Calculated properties

Task: estimate the GW (G0W0 from r2SCAN) result for ZrSrN2 (R-3m).
Answer: calculated band gap 1.2 eV

Q: What does r2SCAN+rVV10 give for monolayer In2Se3-oct stacked on monolayer TeO2?
A: The binding energy is 13.48 meV/Å², the spacing is 3.155 Å and the interface dipole is 0.064 eV.

Task: estimate the r2SCAN+rVV10 result for Bi3In2Sr2 (C2/m).
Answer: mean Bader basin volume (Sr) 22.0 Å³, mean Bader basin volume (In) 29.5 Å³ and mean Bader basin volume (Bi) 46.1 Å³

Task: estimate the r²SCAN result for Pd2NiTe4 (C2/m).
Answer: unscreened plasma energy of free electrons 4.41 eV, least unscreened plasma energy over polarisations 3.89 eV, lowest plasmon 17.78 eV, plasmonic quality −ε1/ε2 at 633 nm 0.78, sunlight absorbed by an opaque piece 29 % and daylight through a 10 nm film 29 %

Q: What does r²SCAN give for Zn2RuCa2 (Immm)?
A: The electrons per atom (filled shells, Ru 4d) is 8.2, the band centre from the Fermi level (filled shells, Ru 4d) is -1.29 eV, the electrons per atom (filled shells, Zn 3d) is 10 and the band centre from the Fermi level (filled shells, Zn 3d) is -7.20 eV.

Q: What does r²SCAN give for Lu5Re2O12 (C2/m)?
A: The electrons per atom (filled shells, O 2p) is 4.9 and the band centre from the valence band top (filled shells, O 2p) is -4.58 eV.

Task: estimate the GGA-PBEsol result for Mo2TaCN2 (Cm).
Answer: formation energy -0.7 eV/atom

Task: estimate the r2SCAN+rVV10 result for NpCl2F5 (P-1).
Answer: net magnetic moment 0.0 μB/atom

Q: What does r²SCAN give for CoHfYAs2 (P63mc) (remark: doubtful: the gap is so narrow that the bands may be crossed or inverted)?
A: The calculated smallest direct gap is 0.150 eV.

Task: estimate the r²SCAN result for ordered Mg0.125Zn0.875Se (F-43m).
Answer: Frohlich mass (hole) 0.70 m_e and Frohlich mass (electron) 0.13 m_e

Task: estimate the DSH result for ZnCaSbH (P3m1).
Answer: calculated band gap 1.7 eV

Task: estimate the SCAN result for AlBN2 (P-4m2) (at 2 GPa).
Answer: volume 8 Å³/atom

Q: What does r²SCAN give for Hf2PdCu3 (P4mm)?
A: The absorption of a small sphere in water (400 to 700 nm) is 12 μm²/μm³ and the absorption of a small sphere in water (700 to 1350 nm) is 5.7 μm²/μm³.

Q: What does r²SCAN give for PtFe4Hf5 (P4/mmm)?
A: The volume is 16 Å³/atom.

Q: What does r2SCAN+U give for PuCuRbCl5 (C2/c)?
A: The site moments (Cu) is -0.03 μB and the site moments (Pu) is 4.75 μB.

Q: What does r²SCAN give for NiIrW2 (Pmm2)?
A: The lowest optical phonon at the zone centre (negative if imaginary) is 90.62 cm⁻¹.